Calculated properties

r2SCAN+rVV10 gives Cl$_{5}$CsIn$_{2}$Zn [I4/mcm] a unit cell volume (Z = 4) of 1030 Å³.

GGA-PBE predicts that Ni6B2Pb5 [P-62m] has a unit-cell volume of 216.6 Å³ and a number of formula units Z of 1.

HSEsol+SOC gives MoSn$_{2}$ [I4/mcm] a cell volume V of 239.8 Å³ and a number of formula units Z of 4.

vdW-DF2 predicts that As$_{2}$MgO$_{6}$ [P-31m] has a unit-cell volume (Z = 1) of 97.22 Å³.

r2SCAN0 predicts that Ba2LuScAu2Te6 [C2/m] has a unit-cell volume (24 atoms) of 743.3 Å³.

GGA-PBEsol gives BaP$_{2}$Sn$_{2}$ [I4/mmm] a cell volume of 273.3 Å³, a number of formula units Z of 2 and a volume per atom of 27.33 Å³.

optPBE-vdW predicts that Sn3SeTe2 [P-3m1] has a cell volume of 191.0 Å³ and a number of formula units Z of 1.

PET-OMat-S (machine-learned potential) gives cubic CdS [F-43m] a unit cell volume (Z = 4) of 209.2 Å³.